Compound & Space group & Theory & Result \\
\hline
CuLaSbO & P4/nmm & DFT-r2SCAN & resistivity × MFP, worst axis 89.0 ×10⁻¹⁶ Ω m² \\
In3ZnTi4 & P4/mmm & DFT-r2SCAN & resistivity × MFP, worst axis 124 ×10⁻¹⁶ Ω m² \\
BiGaSr2As & P2_1/m & r²SCAN+rVV10 & resistivity × MFP, worst axis 431 ×10⁻¹⁶ Ω m² \\
FeAg3Br2F6 & C2 & r²SCAN+U & resistivity × MFP, worst axis 233 ×10⁻¹⁶ Ω m²; spin polarization of the current 100 % \\
In4RuMg & I4/mcm & DFT-r2SCAN & resistivity × MFP, worst axis 17.8 ×10⁻¹⁶ Ω m² \\
W3Te4 & R-3 & r²SCAN+rVV10 & resistivity × MFP, worst axis 121 ×10⁻¹⁶ Ω m² \\
GaIn5La6 & Cmmm & DFT-r2SCAN & resistivity × MFP, worst axis 34.2 ×10⁻¹⁶ Ω m² \\
Ag2MgSr2 & C2/m & DFT-r2SCAN & resistivity × MFP, worst axis 25.0 ×10⁻¹⁶ Ω m² \\
Zn5PtLa2 & Cmcm & DFT-r2SCAN & resistivity × MFP, worst axis 35.6 ×10⁻¹⁶ Ω m² \\
Ga2Cu4Sc & R-3m & DFT-r2SCAN & resistivity × MFP, worst axis 13.5 ×10⁻¹⁶ Ω m² \\
ordered VGa0.25Al0.75 & C2/m & DFT-r2SCAN & resistivity × MFP, worst axis 29.0 ×10⁻¹⁶ Ω m² \\
NiLaCa & Cmcm & DFT-r2SCAN & resistivity × MFP, worst axis 24.9 ×10⁻¹⁶ Ω m² \\